crystal & symmetry & system & method & result \\
\hline
SrCuGa3 & Cmcm & - & r2SCAN & Sr-4d N(E$_{F}$) per eV per Sr atom 0.36; Cu-3d N(E$_{F}$) per eV per Cu atom 0.098; Ga-4s N(E$_{F}$) per eV per Ga atom 0.053; Ga-4p N(E$_{F}$) per eV per Ga atom 0.32 \\
monoclinic Ba$_{2}$PdP$_{3}$ (0 1 0) & P2$_{1}$/c, monoclinic & top layer P, then PdP$_{2}$ & r²SCAN+rVV10 & surface energy 0.94 J/m² \\
hexagonal ordered PdTe$_{1.5}$S$_{0.5}$ & P6$_{3}$/mmc, hexagonal & - & r²SCAN+rVV10 & volume per atom 22.8 Å^3/atom \\
triclinic FeCo$_{7}$Rh$_{2}$ & P$\bar{1}$, triclinic & - & r2SCAN & ρ × λ (worst axis) 10.8 ×10⁻¹⁶ Ω m²; transport spin polarization P$_{t}$ 57 % \\